First-principles data

Q: What does r2SCAN+rVV10 give for Tl2AgI3 in R-3?
A: The single-crystal elastic constant C15 is 1.3 GPa.

Q: What does r2SCAN+rVV10 give for C14H12Co3N2O12 in P-1, No. 2?
A: The single-crystal elastic constant C45 is 3.5 GPa, the single-crystal elastic constant C46 is -2.7 GPa and the single-crystal elastic constant C56 is -5.6 GPa.

Q: What does r2SCAN give for Ca3Pt3Ga in Cmcm, No. 63?
A: The single-crystal elastic constant C11 is 131 GPa, the single-crystal elastic constant C12 is 61.1 GPa, the single-crystal elastic constant C13 is 61.2 GPa, the single-crystal elastic constant C22 is 98.0 GPa, the single-crystal elastic constant C23 is 59.9 GPa and the single-crystal elastic constant C33 is 111 GPa.

Q: What does r2SCAN+rVV10 give for anti-PbCl2-type dirubidium telluride?
A: The single-crystal elastic constant C44 is 4.8 GPa, the single-crystal elastic constant C55 is 7.1 GPa and the single-crystal elastic constant C66 is 7.4 GPa.

Q: What does r2SCAN give for Ca4In3Ge4 in C2/m, No. 12?
A: The single-crystal elastic constant C46 is 3.4 GPa.

Q: What does r2SCAN+rVV10 give for Nb2RhS6 in C2/m?
A: The single-crystal elastic constant C44 is 39.4 GPa, the single-crystal elastic constant C55 is 17.8 GPa, the single-crystal elastic constant C66 is 12.2 GPa, the single-crystal elastic constant C15 is 4.0 GPa, the single-crystal elastic constant C25 is 4.1 GPa and the single-crystal elastic constant C35 is 20.4 GPa.

Task: estimate the r2SCAN result for CaB3O5(OH) in Pna21.
Answer: single-crystal elastic constant C44 57.4 GPa, single-crystal elastic constant C55 47.1 GPa and single-crystal elastic constant C66 57.0 GPa

Q: What does r2SCAN give for Ba4Ir3O10 in Cmce, No. 64?
A: The single-crystal elastic constant C11 is 177 GPa, the single-crystal elastic constant C12 is 71.4 GPa, the single-crystal elastic constant C13 is 74.7 GPa, the single-crystal elastic constant C22 is 203 GPa, the single-crystal elastic constant C23 is 74.6 GPa and the single-crystal elastic constant C33 is 158 GPa.